First-principles data

Task: estimate the r²SCAN+rVV10 with HSE06 band edges result for Cr (110) on top of LaPO4 (010).
Answer: Schottky barrier Φn 2.93 eV

Task: estimate the r²SCAN+rVV10 with HSE06 band edges result for tetragonal Hf2Ge (112) on top of monoclinic TiS3 (10-1) (remark: this method failed a lab check: a barrier's change between two metals on one substrate).
Answer: Schottky barrier Φn 0.20 eV and Schottky barrier Φp 0.88 eV

Q: What does r²SCAN with HSE06 band edges give for the interface between AuGa2 and ZnSe (110) (remark: this method failed a lab check: a barrier's change between two contacts on one III–V crystal; this method failed a lab check: a barrier's change between two nitrides or other such compounds on Si or Ge)?
A: The Schottky barrier Φn is 0.747 eV and the Schottky barrier Φp is 1.54 eV.

Task: estimate the r²SCAN with HSE06 band edges result for the interface between HfSi2 and ZnSe (110) (remark: this method failed a lab check: a barrier's change between two contacts on one III–V crystal; this method failed a lab check: a barrier's change between two nitrides or other such compounds on Si or Ge).
Answer: Schottky barrier Φn 0.86 eV and Schottky barrier Φp 1.43 eV

Task: estimate the r²SCAN+rVV10 with HSE06 band edges result for hexagonal Cr2AlC (0001) on top of α-SrTa2O6 (101) (remark: this method failed a lab check: a barrier's change between two metals on one substrate).
Answer: Schottky barrier Φn 0.72 eV and Schottky barrier Φp 4.08 eV

Task: estimate the r²SCAN+rVV10 with HSE06 band edges result for β-MoTe2 (001) on top of trigonal MgCl2 (0001) (remark: this method failed a lab check: a barrier's change between two metals on one substrate).
Answer: Schottky barrier Φn 2.73 eV and Schottky barrier Φp 4.27 eV

Q: What does r²SCAN with HSE06 band edges give for the interface between InBi and 4H-SiC (000-1) (remark: this method failed its lab check)?
A: The Schottky barrier Φn is 2.40 eV and the Schottky barrier Φp is 0.74 eV.

Task: estimate the r²SCAN+rVV10 with HSE06 band edges result for Pd (001) on top of brookite-structured TiO2 (110).
Answer: Schottky barrier Φn 0.706 eV
In experiments on Pd on TiO2, the Schottky barrier for electrons is 0.67 eV (initial value in air, before hydrogen exposure).